DFT results

| Crystal | Symmetry | Functional | Result |
|---|---|---|---|
| triclinic NiMn3Sn2P6O24 | #1 | r²SCAN+U | Ni 3d orbital occupancy per atom 8.2; band center ε_3d − E_VBM of occupied Ni states -3.26 eV; Mn 3d orbital occupancy per atom 5.0; band center ε_3d − E_VBM of occupied Mn states -3.55 eV; Sn 5s orbital occupancy per atom 0.7; band center ε_5s − E_VBM of occupied Sn states -9.50 eV |
| monoclinic BiAcCs2Se4 | #10 | r²SCAN+rVV10 | Cs 5p orbital occupancy per atom 6.0; band center ε_5p − E_VBM of occupied Cs states -8.01 eV; Bi 6s orbital occupancy per atom 2.0; band center ε_6s − E_VBM of occupied Bi states -9.66 eV; Bi 6p orbital occupancy per atom 2.2; Ac 6d orbital occupancy per atom 1.8 |
| CaCu3Ti4O12 | Im-3 | r2SCAN meta-GGA | Cu 3d orbital occupancy per atom 9.2; band center ε_3d − E_VBM of occupied Cu states -2.12 eV; Ti 3d orbital occupancy per atom 1.9; band center ε_3d − E_VBM of occupied Ti states -4.02 eV; O 2p orbital occupancy per atom 5.0; band center ε_2p − E_VBM of occupied O states -3.31 eV |
| tetragonal SnPt4Sc5 | #123 | r2SCAN meta-GGA | Sc 3d orbital occupancy per atom 1.8; occupied Sc 3d band centre relative to EF -2.88 eV; Pt 5d orbital occupancy per atom 9.0; occupied Pt 5d band centre relative to EF -3.88 eV; Sn 5s orbital occupancy per atom 1.5; occupied Sn 5s band centre relative to EF -7.76 eV |
| hexagonal Mn3Ta2Si | #194 | r2SCAN meta-GGA | Ta 5d orbital occupancy per atom 4.1; occupied Ta 5d band centre relative to EF -2.41 eV; Mn 3d orbital occupancy per atom 5.9; occupied Mn 3d band centre relative to EF -2.01 eV; Si 3p orbital occupancy per atom 3.1; occupied Si 3p band centre relative to EF -4.14 eV |
| CsAuPuSe3 | Cmcm | r²SCAN+rVV10 | Cs 5p orbital occupancy per atom 6.0; band center ε_5p − E_VBM of occupied Cs states -8.41 eV; Au 5d orbital occupancy per atom 9.5; band center ε_5d − E_VBM of occupied Au states -3.83 eV; Pu 6d orbital occupancy per atom 2.4; Pu 5f orbital occupancy per atom 5.2 |
| orthorhombic MnCr2GeN | #25 | r2SCAN meta-GGA | Ge 4p orbital occupancy per atom 3.3; occupied Ge 4p band centre relative to EF -3.57 eV; N 2p orbital occupancy per atom 4.3; occupied N 2p band centre relative to EF -5.90 eV |
| monoclinic SnUNa2Te4 | #10 | r²SCAN+rVV10 | Te 5s orbital occupancy per atom 1.7; band center ε_5s − E_VBM of occupied Te states -10.80 eV; Te 5p orbital occupancy per atom 4.6; band center ε_5p − E_VBM of occupied Te states -2.28 eV |
| tetragonal GaRu5Mg2P2 | #127 | r2SCAN meta-GGA | P 3p orbital occupancy per atom 3.3; occupied P 3p band centre relative to EF -5.68 eV |
| cubic RuFe2Ge | #216 | r2SCAN meta-GGA | Ge 4p orbital occupancy per atom 3.1; occupied Ge 4p band centre relative to EF -4.71 eV |
| rhombohedral Pt2AsTe | #160 | r²SCAN+rVV10 | Te 5s orbital occupancy per atom 1.9; occupied Te 5s band centre relative to EF -11.78 eV; Te 5p orbital occupancy per atom 4.0; occupied Te 5p band centre relative to EF -3.76 eV |
| tetragonal Zr2CeGeO8 | #121 | r2SCAN meta-GGA | Ge 4s orbital occupancy per atom 0.6; band center ε_4s − E_VBM of occupied Ge states -6.85 eV; Ge 4p orbital occupancy per atom 0.9; band center ε_4p − E_VBM of occupied Ge states -4.07 eV; O 2p orbital occupancy per atom 4.9; band center ε_2p − E_VBM of occupied O states -2.22 eV |
| orthorhombic AuCu6Pd5 | #65 | r2SCAN meta-GGA | Pd 4d orbital occupancy per atom 9.5; occupied Pd 4d band centre relative to EF -2.52 eV; Cu 3d orbital occupancy per atom 9.8; occupied Cu 3d band centre relative to EF -2.06 eV; Au 5d orbital occupancy per atom 9.7; occupied Au 5d band centre relative to EF -4.66 eV |
| trigonal IrPdBaO6 | #149 | r2SCAN meta-GGA | O 2p orbital occupancy per atom 4.9; band center ε_2p − E_VBM of occupied O states -3.35 eV |
| tetragonal CuPdMg4 | #97 | r2SCAN meta-GGA | Pd 4d orbital occupancy per atom 9.7; occupied Pd 4d band centre relative to EF -3.49 eV; Cu 3d orbital occupancy per atom 9.9; occupied Cu 3d band centre relative to EF -3.21 eV |
| monoclinic Ga2CuBa8 | #12 | r2SCAN meta-GGA | Ba 5p orbital occupancy per atom 6.0; occupied Ba 5p band centre relative to EF -14.44 eV; Cu 3d orbital occupancy per atom 9.9; occupied Cu 3d band centre relative to EF -2.52 eV; Ga 4s orbital occupancy per atom 1.7; occupied Ga 4s band centre relative to EF -5.37 eV |
| rhombohedral In3PbTl3I8 | #166 | r²SCAN+rVV10 | Tl 6s orbital occupancy per atom 2.0; band center ε_6s − E_VBM of occupied Tl states -4.79 eV; Tl 6p orbital occupancy per atom 1.0; Pb 6s orbital occupancy per atom 2.0; band center ε_6s − E_VBM of occupied Pb states -7.90 eV; Pb 6p orbital occupancy per atom 1.5 |
| KLiMoO4·H2O | Pbca | r2SCAN meta-GGA | H 1s orbital occupancy per atom 0.4; band center ε_1s − E_VBM of occupied H states -6.09 eV |
| rhombohedral Pd4Yb3 | #148 | r2SCAN meta-GGA | Yb 5d orbital occupancy per atom 1.7; occupied Yb 5d band centre relative to EF -2.64 eV; Yb 4f orbital occupancy per atom 13.5; occupied Yb 4f band centre relative to EF -0.79 eV; Pd 4d orbital occupancy per atom 9.3; occupied Pd 4d band centre relative to EF -3.00 eV |
| triclinic Tl2Zn(H2P2O7)2·2H2O | #2 | r2SCAN meta-GGA | Tl 6s orbital occupancy per atom 2.0; band center ε_6s − E_VBM of occupied Tl states -1.81 eV; Tl 6p orbital occupancy per atom 0.4; band center ε_6p − E_VBM of occupied Tl states -2.82 eV; Zn 3d orbital occupancy per atom 10; band center ε_3d − E_VBM of occupied Zn states -3.20 eV |
| tetragonal Ru5V4Si | #123 | r2SCAN meta-GGA | V 3d orbital occupancy per atom 3.8; occupied V 3d band centre relative to EF -2.73 eV; Ru 4d orbital occupancy per atom 7.4; occupied Ru 4d band centre relative to EF -3.56 eV; Si 3p orbital occupancy per atom 2.7; occupied Si 3p band centre relative to EF -5.26 eV |
| monoclinic MnAgKBr4 | #11 | r²SCAN+U+rVV10 | K 3p orbital occupancy per atom 6.0; band center ε_3p − E_VBM of occupied K states -12.80 eV; Ag 4d orbital occupancy per atom 9.9; band center ε_4d − E_VBM of occupied Ag states -2.11 eV; Mn 3d orbital occupancy per atom 5.2; band center ε_3d − E_VBM of occupied Mn states -3.29 eV |
| tetragonal GaPd7P2 | #139 | r2SCAN meta-GGA | Pd 4d orbital occupancy per atom 9.2; occupied Pd 4d band centre relative to EF -3.52 eV; Ga 4s orbital occupancy per atom 1.2; occupied Ga 4s band centre relative to EF -6.75 eV; Ga 4p orbital occupancy per atom 2.0; occupied Ga 4p band centre relative to EF -3.92 eV |
| orthorhombic Ag2FeLa5 | #55 | r2SCAN meta-GGA | La 5d orbital occupancy per atom 2.3; occupied La 5d band centre relative to EF -1.31 eV; La 4f orbital occupancy per atom 0.1; occupied La 4f band centre relative to EF -1.16 eV; Fe 3d orbital occupancy per atom 6.9; occupied Fe 3d band centre relative to EF -1.54 eV |
| monoclinic C16H16N2O4Zn | #13 | r²SCAN+rVV10 | C 2p orbital occupancy per atom 2.7; band center ε_2p − E_VBM of occupied C states -4.79 eV; O 2p orbital occupancy per atom 4.8; band center ε_2p − E_VBM of occupied O states -2.51 eV |
| AgBi2Se3F | P21/m | r2SCAN meta-GGA | Se 4p orbital occupancy per atom 4.6; band center ε_4p − E_VBM of occupied Se states -2.44 eV; F 2p orbital occupancy per atom 5.6; band center ε_2p − E_VBM of occupied F states -5.10 eV |
| rhombohedral NiBa2P | #160 | r²SCAN+rVV10 | Ba 5p orbital occupancy per atom 6.0; occupied Ba 5p band centre relative to EF -14.09 eV; Ni 3d orbital occupancy per atom 9.0; occupied Ni 3d band centre relative to EF -1.65 eV; P 3p orbital occupancy per atom 4.6; occupied P 3p band centre relative to EF -3.20 eV |
| RbLiPu2S4 | Cmcm | r2SCAN meta-GGA | Rb 4p orbital occupancy per atom 6.0; band center ε_4p − E_VBM of occupied Rb states -11.31 eV; Pu 6d orbital occupancy per atom 2.0; Pu 5f orbital occupancy per atom 5.3; band center ε_5f − E_VBM of occupied Pu states -1.03 eV; S 3p orbital occupancy per atom 4.7 |
| triclinic K2Mo2O7 (potassium dimolybdate) | #2 | r2SCAN meta-GGA | K 3p orbital occupancy per atom 6.0; band center ε_3p − E_VBM of occupied K states -10.72 eV; Mo 4d orbital occupancy per atom 3.4; band center ε_4d − E_VBM of occupied Mo states -3.52 eV; O 2p orbital occupancy per atom 4.8; band center ε_2p − E_VBM of occupied O states -1.78 eV |
| monoclinic GaPt6Y2 | #12 | r2SCAN meta-GGA | Y 4d orbital occupancy per atom 1.9; occupied Y 4d band centre relative to EF -3.25 eV; Pt 5d orbital occupancy per atom 9.0; occupied Pt 5d band centre relative to EF -3.41 eV; Ga 4s orbital occupancy per atom 1.1; occupied Ga 4s band centre relative to EF -7.99 eV |
| tetragonal Cu4Y3La | #123 | r2SCAN meta-GGA | La 5d orbital occupancy per atom 2.6; occupied La 5d band centre relative to EF -2.00 eV; La 4f orbital occupancy per atom 0.2; occupied La 4f band centre relative to EF -1.45 eV; Y 4d orbital occupancy per atom 2.2; occupied Y 4d band centre relative to EF -1.94 eV |
| monoclinic CrLaO4F | #12 | r2SCAN meta-GGA | La 5d orbital occupancy per atom 1.0; band center ε_5d − E_VBM of occupied La states -2.76 eV; La 4f orbital occupancy per atom 0.2; band center ε_4f − E_VBM of occupied La states -1.82 eV; Cr 3d orbital occupancy per atom 3.8; band center ε_3d − E_VBM of occupied Cr states -3.58 eV |